Calculated properties

When tetragonal Pd₁₂NbY₃ (P4/mmm) is calculated with r2SCAN, the volume-normalized absorption cross section of a small nanosphere in water (400–700 nm) is 8.8 μm²/μm³ and the volume-normalized absorption cross section of a small nanosphere in water (700–1350 nm) is 3.1 μm²/μm³.
We ran r2SCAN + spin-orbit coupling on cubic RhMnMoSi (F4̄3m) and found that its local orbital moment on Mo for spin quantisation along the a axis is 0.007 μB, its local orbital moment on Mn for spin quantisation along the a axis is 0.017 μB and its local orbital moment on Rh for spin quantisation along the a axis is -0.005 μB.
When cubic AlSc₃ (Pm3̄m) is calculated with r2SCAN, the atomic volume is 21.9 Å³/atom.
When B20 manganese silicide is calculated with r2SCAN, the m(Mn) is 2.19 μB and the m(Si) is -0.13 μB. In the lab, MnSi (P213) shows an ordered moment of 0.4 μB (B20, for Mn, approximate, helical ordered state).
When rhombohedral Rh₉Y₂La (R3̄m) is calculated with HSE06, the calculated band gap Eg is 0.00 eV.
When rhombohedral Hf₃KN₄ (R3̄m) is calculated with r2SCAN+rVV10, the surface energy of the most stable facet and termination is 0.76 J/m² and the work function of the most stable termination of the lowest-energy surface is 2.64 eV.
We ran r2SCAN on orthorhombic Be₂ZnS₃ (Fdd2) and found that its MFP below which phonons contribute 50% of κ_lat at 300 K (r²SCAN, BTE) is 346.4 nm, its κL (avg., isotopically pure, 300 K, r2SCAN-BTE) is 20.51 W/m-K and its four-phonon scattering fraction for heat-carrying modes at 300 K from the Boltzmann transport equation with r2SCAN is 5.0 %.
We ran r2SCAN+rVV10 on AgCuIn2Te4 (I-4) and found that its 1D u_rms(Ag) at 0 K is 0.052 angstrom, its 1D u_rms(Cu) at 0 K is 0.054 angstrom, its 1D u_rms(In) at 0 K is 0.044 angstrom and its 1D u_rms(Te) at 0 K is 0.041 angstrom.
When Cd3ZnS2Te2 (R3m) is calculated with DD-RSH-CAM, the calculated min. direct gap is 1.249 eV.
We ran r2SCAN+U on clinopyroxene FeNaGe₂O₆ and found that its maximum phonon wavenumber is 933 cm-1, its highest zone-centre LO frequency is 933 cm-1, its mean phonon frequency is 382 cm-1, its Debye temperature from the mean phonon frequency is 734 K, its widest phononic band gap is 147 cm-1 and its zero-point energy correction is 71.1 meV atom⁻¹.
When holes in trigonal Bi₄GeTe₇ (P3̄m1) is calculated with HSE06 + spin-orbit coupling, the absolute Seebeck coefficient S(T = 600 K) at doping level N = 1e+19 cm⁻³ is 112 μV K⁻¹ and the absolute Seebeck coefficient S(T = 600 K) at doping level N = 1e+20 cm⁻³ is 165 μV K⁻¹.
When tetragonal CuMgRbTe₂ (I4̄m2) (uniaxial strain ε = +1% along [110]) is calculated with HSE06, the atomic volume is 30.6 Å³/atom.
When cubic Ni₇Mn (Fm3̄m) (4 GPa) is calculated with HSEsol, the atomic volume is 10.6 Å³/atom.
When La3Pt4Al2 (C2/m) is calculated with r2SCAN, the ħω_p is 3.42 eV, the rms band velocity at the Fermi level is 3.68 ×10⁵ m/s, the ρλ is 17.2 ×10⁻¹⁶ Ω m², the lowest free-carrier plasma energy is 2.87 eV, the largest principal plasma frequency is 3.99 eV and the ρ × λ (best axis) is 13.4 ×10⁻¹⁶ Ω m².
When the (100) surface of monoclinic In₂ZnAg₄ (C2/m) (film thickness 11.6 Å) is calculated with HSE06 (remark: doubtful), the density of states within about 0.2 eV of the Fermi energy is 0.357 states/eV per atom.
When the O 1s core level of eskolaite (chromic oxide) (reference: IrO2, in space group 136) is calculated with r2SCAN, the EB referred to the valence-band maximum (VBM) is 529.30 eV, the ΔBE is -0.70 eV, the ΔBE (initial-state contribution) is -1.84 eV and the BE shift due to core-hole screening is 1.14 eV.
We ran HSE12s on monoclinic Sn₅Co₂Sc₄ (C2/m) (lattice parameters set to Y₄Co₂Sn₅ values) and found that its density of states within about 0.4 eV of the Fermi energy is 0.393 states/eV per atom.
We ran r2SCAN+rVV10 on the (101) surface of tetragonal Bi₂Th (P4/nmm) (Bi-terminated, with Bi and Th beneath) and found that its specific surface energy is 1.05 J/m².
When orthorhombic Y₂B₃C₂ (Cmmm) is calculated with r2SCAN, the volume-normalized absorption cross section of a small nanosphere in water (400–700 nm) is 20 μm²/μm³ and the volume-normalized absorption cross section of a small nanosphere in water (700–1350 nm) is 13 μm²/μm³.
When monoclinic VZnF₅ (C2/c) is calculated with MS0, the largest local spin magnetic moment μ_spin is 1.872 μB.
When α-tungstic oxide (P4/nmm) is calculated with r2SCAN + spin-orbit coupling (remark: The undoped crystal's own electrons and holes change the coefficient by 10 μV/K or more up to 10¹⁸ per cm³ at 600 K and up to 10¹⁹ at 900 K, and the second set's often at heavier doping and lower temperature too. Those values, of which some even have their sign reversed, hang on the gap, and on giving electrons and holes the same relaxation time. r2SCAN usually makes a gap too narrow. HSE06 gives these bands a gap of 1.70 eV), the σaa/τ at zero doping and T = 600 K is 0.0058 ×10¹⁸ per Ω m s, the σaa/τ at zero doping and T = 900 K is 0.16 ×10¹⁸ per Ω m s, the c-axis electrical conductivity per relaxation time σ/τ of the undoped material at 600 K is 1e-05 ×10¹⁸ per Ω m s and the c-axis electrical conductivity per relaxation time σ/τ of the undoped material at 900 K is 0.00060 ×10¹⁸ per Ω m s.
We ran HSE06 on Ir2Cd3H12 (P1) and found that its calculated band gap Eg is 3.56 eV.
We ran r2SCAN+rVV10 on C10H14B2CdCl4N2O4 (P-1) and found that its mean atoms-in-molecules (AIM) basin volume for N is 12.9 Å3, its mean atoms-in-molecules (AIM) basin volume for H is 3.9 Å3, its mean atoms-in-molecules (AIM) basin volume for Cd is 16.0 Å3, its mean atoms-in-molecules (AIM) basin volume for B is 2.0 Å3, its mean atoms-in-molecules (AIM) basin volume for C is 10.6 Å3 and its mean atoms-in-molecules (AIM) basin volume for O is 18.8 Å3.
When delafossite CuInO2 (R-3m) is calculated with HSE06 + spin-orbit coupling, the a-axis Seebeck coefficient αa (undoped, T = 900 K) is -476 μV K⁻¹ and the undoped c-axis Seebeck coefficient at 900 K is -878 μV K⁻¹.